CaLaON (R3m) by r2SCAN -> shear elastic modulus 60.3 GPa, Young's modulus 153 GPa, Poisson ratio (ν) 0.27, ρ_calc 5.24 g/cm3, incompressibility K 110 GPa, universal anisotropic index 0.16
Al₀.₂₅Hf₀.₁₂₅O₀.₆₂₅ glass, substitutional iodine on the oxygen site, average over sites by HSE06 (remark: this method missed its lab check; a learned potential made the glass; only 1 of 6 sites gave a value) -> +1 → 0 charge transition level above the valence band top, atoms fixed in the relaxed structure of charge state +1 5.40 eV, vertical trap depth below the conduction band edge for q = +1 → 0 0.11 eV
TaFeIrAl (F4̄3m) by r2SCAN -> bare Drude plasma energy 2.75 eV, energy of the lowest-lying plasmon 19.52 eV, solar energy absorption of an opaque layer 51 %, daylight transmission at 10 nm thickness 24 %, mean imaginary part of the interband dielectric function from 800 to 2500 nm 24
Pt2Cu3 (I4/mmm) by r2SCAN -> V/N 13.0 Å³/atom
CaGe2O5 (P-1) by r2SCAN+U, scaled to measurement -> Mn²⁺ emission energy (r2SCAN+U) 1.99 eV
Ti₄PdPt (P4/mmm) by r2SCAN -> optical reflectivity R at 450 nm 56 %, optical reflectivity R at 550 nm 62 %, optical reflectivity R at 633 nm 62 %, optical reflectivity R at 650 nm 61 %
Ca₃UO₆ (R3̄), T = 300 K by r2SCAN -> frequency at which the normalised accumulated lattice thermal conductivity for 100 nm crystallites reaches 50% 69 cm^-1, frequency at which the normalised accumulated lattice thermal conductivity for 100 nm crystallites reaches 90% 246 cm^-1
Se₅₀Ge₃₃Ga₁₇ glass by r2SCAN with HSE06's shift (remark: a learned potential made the glass) -> index of refraction (n) for 1550 nm light 3.489
BaZnSn (P63/mmc) by PBEsol with spin–orbit coupling -> energy below which phonons contribute half of the electrical resistivity at 77 K 9.1 meV
BaNiPb₂ (Cmcm) by PBEsol -> bulk elastic modulus 53 GPa
La6GaAl (I4/mmm) by r2SCAN -> magnetic moment per atom 0.00 μ_B/atom
Ca6NiN5 (P63/mcm) by r2SCAN shifted to the HSE06 gap -> computed blueshift of the absorption onset from the bandgap 0.09 eV, photon energy at which the direct absorption coefficient reaches 10 μm⁻¹ 1.72 eV, α at 589 nm (direct transitions only) 18 per μm, ideal solar cell efficiency η (thickness L = 0.5 μm, direct absorption) 29.0 %
SrRhSn₂ (Cmcm) by r2SCAN -> single-crystal elastic constant C11 98.2 GPa, single-crystal elastic constant C12 53.1 GPa, single-crystal elastic constant C13 36.4 GPa, single-crystal elastic constant C22 119 GPa, single-crystal elastic constant C23 70.8 GPa, single-crystal elastic constant C33 111 GPa
Bi₂O₂(SeO₄) (Ccce), bismuth interstitial, chemical potentials set by the host's decomposition products by r2SCAN with HSE06 band edges -> defect formation energy with E_F halfway between the VBM and CBM 4.33 eV
Fm-3m NaCl(100) on R-3m RbTmS2(10-11) by r2SCAN+rVV10 with HSE06 band edges (remark: 4f levels left out) -> E_v(NaCl) - E_v(RbTmS₂) -2.18 eV, E_c(NaCl) - E_c(RbTmS₂) 1.33 eV
Sr₅Mg₄ (C2/m) by r2SCAN (remark: metallic, and in good metals electrons carry most of the heat) -> B/G 2.55, longitudinal speed of sound 3.27 km/s, S-wave velocity V_S 1.66 km/s, mean acoustic wave velocity 1.86 km/s, θ_Debye 159 K, minimal lattice thermal conductivity (k_min) 0.30 W/mK
Y₅Co (C2/m) by r2SCAN -> single-crystal elastic constant C44 30.6 GPa, single-crystal elastic constant C55 26.3 GPa, single-crystal elastic constant C66 26.9 GPa, single-crystal elastic constant C15 0.5 GPa, single-crystal elastic constant C25 -6.4 GPa, single-crystal elastic constant C35 11.3 GPa
Y4Zn2GaAl (R-3m) by r2SCAN -> CIE L* 80, a* 0.00, CIELAB b* 1, chroma C* 1
cubic NaClO₃ by PBE+D3 -> bulk elastic modulus 29 GPa [lab value: bulk modulus = 25.6 GPa (298 K, adiabatic)]
Ba₈ZrTi₇O₂₄ (I4mm), hole carriers by r2SCAN with spin–orbit coupling -> peak relaxation-time-normalized power factor at room temperature 13 ×10¹⁰ W/(m K² s), peak relaxation-time-normalized power factor at 600 K 25 ×10¹⁰ W/(m K² s), peak relaxation-time-normalized power factor at 900 K 32 ×10¹⁰ W/(m K² s)
ZrNb₂Si₂ (P4/mbm) by r2SCAN -> computed energy gap 0.00 eV
Zr8Ru3Zn (P4/mmm) by r2SCAN -> V/N 19.4 Å³/atom
Sc₄TiO₈ (C2/m), (010) biaxial strain, ε = +0.75% by r2SCAN -> wavenumber of the lowest-lying optical phonon at the Brillouin zone centre (negative if imaginary) -198.9 cm^-1, mean electronic dielectric constant ε_∞ 4.441, zero-frequency electronic refractive index (directional average) 2.107
Pd2PtAu2 (R-3m) by r2SCAN -> bulk elastic modulus 183 GPa
La7Ag2Te2 (Imm2) by r2SCAN -> d_NN(La–Ag) 3.09 Å, d_NN(La–Te) 3.30 Å
Bi₄Te₃ (R3̄m) by r2SCAN+D3(BJ) -> ΔE_f -0.19 eV/atom
Ta₄WC₂N₃ (P3m1) by HSE06 -> computed energy gap 0.00 eV
Pnma TiSi(210) on F-43m BAs(110) by r2SCAN+rVV10 (remark: this method failed a lab check: work of separation) -> work of separation W_sep 1.82 J/m^2
InSnSe (P-3m1), at 300 K by r2SCAN+rVV10 -> frequency below which phonons contribute 50% of κ_L 34 cm^-1, frequency below which phonons contribute 90% of κ_L 68 cm^-1
Y₂Au₃Sn₂ (R3̄m) by r2SCAN -> volume-normalised absorption cross-section of a small spherical particle in water over 400–700 nm 16 μm²/μm³, volume-normalised absorption cross-section of a small spherical particle in water over 700–1350 nm 4.7 μm²/μm³
LiAgMgCl₄ (Imma) by r2SCAN -> electric field gradient V_zz at Li 0.067 ×10²¹ V/m², asymmetry parameter of the electric field gradient at Li 0.14, magnitude of the Li quadrupole coupling constant 0.065 MHz, maximum lithium nuclear quadrupole resonance (NQR) frequency 0.033 MHz, electric field gradient V_zz at Ag 2.58 ×10²¹ V/m², asymmetry parameter of the electric field gradient at Ag 0.61
Cu2PtO4 (C2/m) by r2SCAN+U -> critical temperature for antiferromagnetic order 38 K, magnetic transition temperature (MFA) 72 K, Θ_CW -25 K, spin-wave bandwidth 51 meV, maximum magnon velocity v_max 15 km/s, minimum magnon velocity v_min 0.32 km/s